Pd3Pt2Cu6 (R-3m) was studied in r2SCAN, where its mean Bader charge on palladium atoms equals -0.22 e, its mean Bader charge on platinum atoms equals -0.33 e and its mean Bader charge on copper atoms equals 0.22 e.

Within r2SCAN+rVV10, a cubic TbAs(100)/tetragonal HfO2(001) stack is found to have a shortest interatomic distance across the interface of 2.29 Å and an interfacial dipole of 0.02 eV.

monoclinic ordered Zr0.5Ti0.5Ag4 (C2/m) was studied in PBEsol, where its incompressibility equals 123 GPa.

Within r2SCAN, tetragonal ZrMn2Ga5 (I4/mmm) is found to have an orbital-resolved DOS at EF for Zr 4d (eV⁻¹ per Zr atom) of 0.40, an orbital-resolved DOS at EF for Mn 3d (eV⁻¹ per Mn atom) of 0.59, an orbital-resolved DOS at EF for Ga 4s (eV⁻¹ per Ga atom) of 0.028 and an orbital-resolved DOS at EF for Ga 4p (eV⁻¹ per Ga atom) of 0.13.

A Se dopant on an As site (Se(As)) in monoclinic AuAsOS (P2_1) (on the 2a site, fractional coordinates 0.45, 0.39, 0.7) was studied in HSE06, where its E(+/0) - E_VBM equals 1.03 eV, its E_CBM - E(+/0) equals 1.84 eV, its E(0/-) - E_VBM equals 1.30 eV and its E_CBM - E(0/-) equals 1.57 eV.

Within r2SCAN, half-Heusler TaRuSb is found to have a highest polar LO phonon frequency of 292 cm⁻¹.

Within HSE06, tetragonal Cs2AuBr5 (I4mm) is found to have a calculated minimum direct band gap of 1.76 eV, a calculated band gap including spin-orbit coupling of 1.44 eV and a calculated direct gap Eg,dir with spin-orbit coupling included of 1.66 eV.

ScIn2GaN4 (C2/m) was studied in PBEsol, where its minimum optical phonon frequency ω_min at the Γ point (imaginary modes negative) equals 95.42 cm⁻¹.

ZnVSiO5 (P-1) was studied in r2SCAN+U, where its incompressibility equals 134 GPa.

Within r2SCAN, tetragonal TiW2Ru5B2 (P4/mbm) is found to have an unscreened intraband plasma energy of 3.02 eV, a minimum Drude plasma frequency over polarization directions of 1.38 eV, a percentage of solar radiation absorbed by an opaque slab of 44 %, a daylight transmission at 10 nm thickness of 12 %, a width of the hyperbolic region of 0.35 eV and an absorptive part ε2 of the interband dielectric function averaged from 800 to 2500 nm of 19.

Ta5Rh4Pt (P4/mmm) was studied in r2SCAN, where its calculated band gap including spin-orbit coupling equals 0.00 eV.

a vertical ScOBr/PdSe2 heterostructure of monolayers was studied in HSE06 with r2SCAN's spin-orbit shift, where its calculated band gap of PdSe2 equals 2.25 eV and its calculated band gap of ScOBr equals 4.83 eV.

Within mBEEF, a Ta dopant on a Sn site (Ta(Sn)) in tetragonal Ba3Sn2O7 (I4/mmm) (1-in-4 replacement) (remark: doubtful: it includes the strain energy of another functional's geometry) is found to have a substitution energy of -3.0 eV.

monoclinic MgPb2Sn3Te5Se (Cm) was studied in PBEsol, where its volume per atom equals 30 Å^3/atom.

tetragonal Ta4Nb3Pd (P4/mmm) was studied in r2SCAN, where its mean Bader charge on tantalum atoms equals 0.21 e, its mean Bader charge on niobium atoms equals 0.13 e and its mean Bader charge on palladium atoms equals -1.23 e.

Within r2SCAN shifted to the HSE06 gap, monoclinic Rb3EuF7 (Cm) is found to have a calculated absorption threshold measured from the band-gap energy of 0.03 eV, a direct absorption onset at α = 10 μm⁻¹ of 1.51 eV, a 589 nm absorption coefficient due to k-conserving transitions of 4.7 per μm and a limiting efficiency of a 0.5-micrometre-thick solar cell based on the direct absorption spectrum of 29.3 %.

Within r2SCAN+rVV10, cubic AgCd (Pm-3m) is found to have a density of 9.98 g/cm3, an energy of cohesion of 2.32 eV atom⁻¹ and a total DOS at the Fermi energy of 0.247 per eV per atom.

monoclinic Pt2SiP6 (P2_1/c) was studied in r2SCAN, where its volume per atom equals 16 Å^3/atom.

Within r2SCAN+rVV10, triclinic SrIn(BF4)F2 (P1) is found to have a Vzz(Sr) of -6.56 ×10²¹ V/m², a ηQ(Sr) of 0.87, a magnitude of e²qQ/h at the Sr site of 48.4 MHz, a highest zero-field quadrupole resonance frequency of the Sr nuclei of 7.55 MHz, a Vzz(In) of -19.8 ×10²¹ V/m² and a ηQ(In) of 0.51.

hexagonal Nb2Fe3Ge (P6_3/mmc) (double counting: fixed, bands: r2scan, kelvin: 600) was studied in r2SCAN+DMFT at 600 K with a fixed double counting, paramagnetic, where its DMFT spectral gap in the paramagnetic state equals 0.0 eV, its largest persistent on-site moment along one axis in the paramagnetic DMFT solution equals 1.02 μB and its maximum DMFT instantaneous local moment √⟨m_z²⟩ equals 2.00 μB.

Within r2SCAN, orthorhombic Pd5CuIn2 (Pbam) is found to have a L* of 84, a colour parameter a* of 0.00, a CIELAB yellow-blue coordinate b* of 7 and a C* of 7.

Within r2SCAN, orthorhombic Ba3In5 (Cmcm) is found to have an orbital-resolved DOS at EF for Ba 5d (eV⁻¹ per Ba atom) of 0.38, an orbital-resolved DOS at EF for In 5s (eV⁻¹ per In atom) of 0.022 and an orbital-resolved DOS at EF for In 5p (eV⁻¹ per In atom) of 0.33.

2H-silver aluminate was studied in r2SCAN with spin–orbit coupling, where its spin-orbit-induced spin splitting in the valence band equals 0.00 meV, its valence-band spin-splitting strength αv equals 0.00 eV Å, its CB spin splitting equals 0.00 meV and its coefficient α of the linear-in-k spin splitting in the conduction band equals 0.00 eV Å.

A random substitutional alloy of Sc0.25Mn0.75S (Fm-3m) was studied in r2SCAN, where its volume per atom equals 17 Å^3/atom.

Within r2SCAN+rVV10 shifted to the HSE06 gap, C14H11KO4 (C2/c) is found to have a refractive index along the b axis at 589 nm of 1.58, a refractive index at 589 nm at 31° to the c axis of 1.85 and a RI at 589 nm (vibration direction 37° from a) of 1.96.

tetragonal Ra2LaCu2TaO8 (P4/mmm) was studied in r2SCAN, where its closest Ta–O contact distance equals 1.97 Å, its closest Cu–O contact distance equals 2.00 Å, its closest La–O contact distance equals 2.53 Å and its closest Ra–O contact distance equals 2.86 Å.

Within r2SCAN+D3(BJ), triclinic C22H18O2 (P-1) (under 3 GPa) (remark: doubtful) is found to have a me* of 4.48 m_e.

monoclinic CH7P7Se4 (Pc) was studied in rVV10, where its direction-averaged hole mass mh (harmonic mean) equals 1.477 m_e, its Voigt–Reuss–Hill shear modulus equals 4.33 GPa, its modulus of elasticity (Hill average) equals 11.75 GPa and its ν_VRH equals 0.356.

A sheet of PtVMoSe6 (Cm) (2 layers) was studied in r2SCAN+rVV10, where its energy of cleavage equals 0.5 J/m2.

Within PBEsol, rhombohedral NaNdSe2 (R-3m) is found to have a maximum spin magnetic moment on a single atom of 3.066 μB.

Within r2SCAN, Ti5Ge (Cmmm) (on the lattice of Ti5Sn) is found to have a minimum optical phonon frequency ω_min at the Γ point (imaginary modes negative) of 136.6 cm⁻¹.

A neutral Hg-on-I antisite defect (Hg(I)) in a sheet of HgGaTeI (simulation box of 36 atoms) was studied in PBEsol (remark: doubtful), where its work function equals 4.0 eV.